PtZr6N4 [Cmcm] / r2SCAN meta-GGA / closest Zr–N contact distance 2.21 Å / closest Pt–Zr contact distance 2.68 Å
ScNbB4 [P6/mmm, No. 191] / r2SCAN meta-GGA / closest B–B contact distance 1.78 Å / closest Nb–B contact distance 2.46 Å / closest Sc–B contact distance 2.51 Å
Hf6MoZn5 [Cmmm, No. 65] / r2SCAN meta-GGA / closest Hf–Zn contact distance 2.80 Å / closest Hf–Mo contact distance 2.83 Å
Cs3CuCd2Cl9 [P-3m1, No. 164] / r2SCAN+rVV10 / closest Cu–Cl contact distance 2.44 Å / closest Cd–Cl contact distance 2.61 Å / closest Cs–Cl contact distance 3.60 Å
Rb2FeCl4 [I4/mmm, No. 139] / r2SCAN+U+rVV10 / closest Fe–Cl contact distance 2.46 Å / closest Rb–Cl contact distance 3.24 Å
ZnAl7 [Fm-3m, No. 225] / r2SCAN meta-GGA / closest Al–Al contact distance 2.81 Å / closest Zn–Al contact distance 2.81 Å
LiEuF3 [Pm-3m, No. 221] / r2SCAN meta-GGA / closest Li–F contact distance 1.91 Å / closest Eu–F contact distance 2.70 Å
CrMn5Ru2 [C2, No. 5] / r2SCAN meta-GGA / closest Cr–Mn contact distance 2.56 Å / closest Mn–Mn contact distance 2.58 Å / closest Mn–Ru contact distance 2.60 Å
K2LiCoH6 [P-3m1, No. 164] / r2SCAN meta-GGA / closest Co–H contact distance 1.56 Å / closest Li–H contact distance 1.93 Å / closest K–H contact distance 2.76 Å
Ta2V3W [R-3m, No. 166] / r2SCAN meta-GGA / closest V–V contact distance 2.54 Å / closest V–W contact distance 2.55 Å / closest Ta–W contact distance 2.98 Å
SrIrZn2 [Cmcm, No. 63] / r2SCAN meta-GGA / closest Ir–Zn contact distance 2.55 Å / closest Sr–Ir contact distance 3.09 Å
Sc2Pd5Sn [Pbam, No. 55] / r2SCAN meta-GGA / closest Pd–Sn contact distance 2.71 Å / closest Sc–Pd contact distance 2.73 Å / closest Pd–Pd contact distance 2.82 Å
Hf2Fe2Si2C [C2/m, No. 12] / r2SCAN meta-GGA / closest Fe–C contact distance 1.75 Å / closest Fe–Si contact distance 2.21 Å / closest Hf–C contact distance 2.42 Å
RbLiMnBr4 [P2_1/m, No. 11] / r2SCAN+U+rVV10 / closest Mn–Br contact distance 2.49 Å / closest Li–Br contact distance 2.50 Å / closest Rb–Br contact distance 3.36 Å
Rb2NaScAt6 [Fm-3m, No. 225] / r2SCAN+rVV10 / closest Sc–At contact distance 2.96 Å / closest Na–At contact distance 3.12 Å / closest Rb–At contact distance 4.30 Å
BaSn3 [P6_3/mmc, No. 194] / r2SCAN meta-GGA / closest Sn–Sn contact distance 3.08 Å / closest Ba–Sn contact distance 3.69 Å
NbCrPt2 [P4/mmm, No. 123] / r2SCAN meta-GGA / closest Nb–Cr contact distance 2.76 Å / closest Pt–Pt contact distance 2.76 Å
GeF4 (germanium tetrafluoride) [I4/mmm, No. 139] / r2SCAN+rVV10 / closest Ge–F contact distance 1.70 Å
Li3BiO4 [P4_2/mnm, No. 136] / r2SCAN meta-GGA / closest Bi–O contact distance 2.03 Å / closest Li–O contact distance 2.05 Å
CuIn [Cmcm, No. 63] / r2SCAN meta-GGA / closest Cu–Cu contact distance 2.52 Å / closest Cu–In contact distance 2.72 Å
Ca2Pd6GeB [R-3m, No. 166] / r2SCAN meta-GGA / closest Pd–B contact distance 2.07 Å / closest Pd–Ge contact distance 2.50 Å / closest Ca–Pd contact distance 3.03 Å
YCu2Al5 [Immm, No. 71] / r2SCAN meta-GGA / closest Cu–Al contact distance 2.40 Å / closest Y–Cu contact distance 3.05 Å
TlBa2Cr2F11 [I4/mmm, No. 139] / r2SCAN+U / closest Cr–F contact distance 1.89 Å / closest Ba–F contact distance 2.77 Å / closest Tl–F contact distance 3.04 Å
NpTaO6 [C2/m, No. 12] / r2SCAN meta-GGA / closest Ta–O contact distance 1.97 Å / closest Np–O contact distance 2.00 Å